Benchmark for ilmenite CdTiO3

Transverse speed of sound. Experiment gives 3.23 km/s (ilmenite structure, polycrystal). Calculations give 2.996 km/s with PBEsol, 2.89 km/s with PET-OMAD-S (machine-learned potential) and 3.11 km/s with r²SCAN.

Lattice constant c. Experiment gives 14.94 Å (E2_2 (ilmenite type)), 14.822 Å (ilmenite, powder) and 14.906 Å (ilmenite, low-temperature form). Calculations give 14.85 Å with PBEsol, 14.94 Å with HSE06, 15.1 Å with PBE and 14.92 Å with r²SCAN.

Entropy at 300 K. Measurements give 104.6 J/(mol K) (standard entropy, hexagonal, 298 K). Calculations give 103.1 J/(K mol CdTiO3) with PBEsol and 104.9 J/(K mol CdTiO3) with PET-OMAD-S (machine-learned potential).